Calculations on K₂PbS₄Zn₂ (C2/m, no. 12) with r²SCAN+rVV10 yield a number of electrons in occupied 3p states per K atom of 6.0, an occupied K 3p band center relative to the valence band maximum of -13.98 eV, a number of electrons in occupied 6s states per Pb atom of 2.0, an occupied Pb 6s band center relative to the valence band maximum of -6.89 eV, a number of electrons in occupied 6p states per Pb atom of 1.6 and a number of electrons in occupied 3d states per Zn atom of 10.

Calculations on cuspidine-type Ga₂Nd₄O₉ with DFT (r2SCAN) yield a number of electrons in occupied 2p states per O atom of 4.9 and an occupied O 2p band center relative to the valence band maximum of -1.42 eV.

Calculations on CoIr₂Rh (I-4m2, no. 119) with DFT (r2SCAN) yield a number of electrons in occupied 3d states per Co atom of 7.6, an occupied Co 3d band centre relative to EF of -2.78 eV, a number of electrons in occupied 4d states per Rh atom of 8.2, an occupied Rh 4d band centre relative to EF of -3.31 eV, a number of electrons in occupied 5d states per Ir atom of 7.9 and an occupied Ir 5d band centre relative to EF of -3.64 eV.

Calculations on Co₃K₈O₈ (C2/m, no. 12) with r²SCAN+U yield a number of electrons in occupied 3p states per K atom of 6.0, an occupied K 3p band center relative to the valence band maximum of -12.87 eV, a number of electrons in occupied 3d states per Co atom of 7.0, an occupied Co 3d band center relative to the valence band maximum of -4.28 eV, a number of electrons in occupied 2p states per O atom of 5.2 and an occupied O 2p band center relative to the valence band maximum of -1.93 eV.

With DFT (r2SCAN), we obtain for LaRuSn2 (Cmcm) a number of electrons in occupied 5s states per Sn atom of 1.3, an occupied Sn 5s band centre relative to EF of -7.59 eV, a number of electrons in occupied 5p states per Sn atom of 2.6 and an occupied Sn 5p band centre relative to EF of -2.79 eV.

With DFT (r2SCAN), we obtain for GeLaSr (Pnma, no. 62) a number of electrons in occupied 5d states per La atom of 2.4, an occupied La 5d band centre relative to EF of -1.65 eV, a number of electrons in occupied 4f states per La atom of 0.1, an occupied La 4f band centre relative to EF of -1.23 eV, a number of electrons in occupied 4s states per Ge atom of 1.5 and an occupied Ge 4s band centre relative to EF of -7.96 eV.

With DFT (r2SCAN), we obtain for CaGe₃Rh₆Si (P-6m2, no. 187) a number of electrons in occupied 3p states per Si atom of 2.6 and an occupied Si 3p band centre relative to EF of -4.57 eV.

With r²SCAN+rVV10, we obtain for C₁₄H₁₄CdN₂O₅ (P-1, no. 2) a number of electrons in occupied 2p states per C atom of 2.7, an occupied C 2p band center relative to the valence band maximum of -4.51 eV, a number of electrons in occupied 2p states per O atom of 4.8 and an occupied O 2p band center relative to the valence band maximum of -2.78 eV.

With DFT (r2SCAN), we obtain for IrMgNd₄ (F-43m, no. 216) a number of electrons in occupied 5d states per Nd atom of 2.3, an occupied Nd 5d band centre relative to EF of -1.42 eV, a number of electrons in occupied 5d states per Ir atom of 8.1 and an occupied Ir 5d band centre relative to EF of -2.63 eV.

With DFT (r2SCAN), we obtain for CaMg₂Sn₂Sr (P3m1, no. 156) a number of electrons in occupied 5s states per Sn atom of 1.7, an occupied Sn 5s band centre relative to EF of -7.53 eV, a number of electrons in occupied 5p states per Sn atom of 4.4 and an occupied Sn 5p band centre relative to EF of -2.03 eV.

With DFT (r2SCAN), we obtain for Ag₂As₃Mg₃O₁₂ (C2/c, no. 15) a number of electrons in occupied 4d states per Ag atom of 9.6, an occupied Ag 4d band center relative to the valence band maximum of -2.67 eV, a number of electrons in occupied 4s states per As atom of 0.5, an occupied As 4s band center relative to the valence band maximum of -9.30 eV, a number of electrons in occupied 4p states per As atom of 1.2 and an occupied As 4p band center relative to the valence band maximum of -5.61 eV.

With DFT (r2SCAN), we obtain for Bi4(BO3)4(O2) (P-1) a number of electrons in occupied 2p states per O atom of 4.8 and an occupied O 2p band center relative to the valence band maximum of -3.18 eV.

With DFT (r2SCAN), we obtain for GaN₂Zr₃ (P6₃/mmc, no. 194) a number of electrons in occupied 2p states per N atom of 4.1 and an occupied N 2p band centre relative to EF of -5.09 eV.

With DFT (r2SCAN), we obtain for OsSiZr (Pnma, no. 62) a number of electrons in occupied 4d states per Zr atom of 3.0, an occupied Zr 4d band centre relative to EF of -2.56 eV, a number of electrons in occupied 5d states per Os atom of 7.1, an occupied Os 5d band centre relative to EF of -2.78 eV, a number of electrons in occupied 3p states per Si atom of 2.9 and an occupied Si 3p band centre relative to EF of -3.83 eV.

Calculations on Ba₂Mg₁₅Zn₂ (R-3m, no. 166) with DFT (r2SCAN) yield a number of electrons in occupied 5p states per Ba atom of 6.0, an occupied Ba 5p band centre relative to EF of -13.74 eV, a number of electrons in occupied 3d states per Zn atom of 10 and an occupied Zn 3d band centre relative to EF of -7.02 eV.

With DFT (r2SCAN), we obtain for LaPuCd2Sb2O2 (P4mm) a number of electrons in occupied 5p states per Sb atom of 4.2, an occupied Sb 5p band center relative to the valence band maximum of -2.48 eV, a number of electrons in occupied 2p states per O atom of 4.7 and an occupied O 2p band center relative to the valence band maximum of -4.63 eV.

With r²SCAN+rVV10, we obtain for Ag₂GePdSe₄ (I-4, no. 82) a number of electrons in occupied 4p states per Ge atom of 2.2, a number of electrons in occupied 4p states per Se atom of 4.5 and an occupied Se 4p band centre relative to EF of -3.50 eV.

Calculations on Ba₃HfIr₂O₉ (P6₃/mmc, no. 194) with DFT (r2SCAN) yield a number of electrons in occupied 5p states per Ba atom of 5.9, an occupied Ba 5p band centre relative to EF of -12.17 eV, a number of electrons in occupied 5d states per Hf atom of 1.8, an occupied Hf 5d band centre relative to EF of -4.59 eV, a number of electrons in occupied 5d states per Ir atom of 6.6 and an occupied Ir 5d band centre relative to EF of -4.09 eV.

With DFT (r2SCAN), we obtain for Au₂Ga₄Mg₃ (C2/m, no. 12) a number of electrons in occupied 5d states per Au atom of 9.7, an occupied Au 5d band centre relative to EF of -5.38 eV, a number of electrons in occupied 4s states per Ga atom of 1.3, an occupied Ga 4s band centre relative to EF of -6.73 eV, a number of electrons in occupied 4p states per Ga atom of 2.7 and an occupied Ga 4p band centre relative to EF of -3.44 eV.

With DFT (r2SCAN), we obtain for CdN₃O₆Tl (R3, no. 146) a number of electrons in occupied 2p states per N atom of 2.6, an occupied N 2p band center relative to the valence band maximum of -6.68 eV, a number of electrons in occupied 2p states per O atom of 4.5 and an occupied O 2p band center relative to the valence band maximum of -4.29 eV.

Calculations on Ni₂NpSi₂ (I4/mmm, no. 139) with DFT (r2SCAN) yield a number of electrons in occupied 6d states per Np atom of 2.8, an occupied Np 6d band centre relative to EF of -3.22 eV, a number of electrons in occupied 5f states per Np atom of 4.0, an occupied Np 5f band centre relative to EF of -0.75 eV, a number of electrons in occupied 3d states per Ni atom of 8.8 and an occupied Ni 3d band centre relative to EF of -2.32 eV.

With DFT (r2SCAN), we obtain for AuGaMg₆ (I4/mmm, no. 139) a number of electrons in occupied 5d states per Au atom of 9.8, an occupied Au 5d band centre relative to EF of -5.12 eV, a number of electrons in occupied 4s states per Ga atom of 1.8, an occupied Ga 4s band centre relative to EF of -6.21 eV, a number of electrons in occupied 4p states per Ga atom of 3.5 and an occupied Ga 4p band centre relative to EF of -2.85 eV.

With r²SCAN+rVV10, we obtain for Bi₃Y (Pmm2, no. 25) a number of electrons in occupied 4d states per Y atom of 1.8, an occupied Y 4d band centre relative to EF of -2.35 eV, a number of electrons in occupied 6s states per Bi atom of 1.8, an occupied Bi 6s band centre relative to EF of -10.88 eV, a number of electrons in occupied 6p states per Bi atom of 3.4 and an occupied Bi 6p band centre relative to EF of -2.57 eV.

Calculations on CuNi (Pmmn, no. 59) with DFT (r2SCAN) yield a number of electrons in occupied 3d states per Ni atom of 8.9, an occupied Ni 3d band centre relative to EF of -1.84 eV, a number of electrons in occupied 3d states per Cu atom of 9.8 and an occupied Cu 3d band centre relative to EF of -2.99 eV.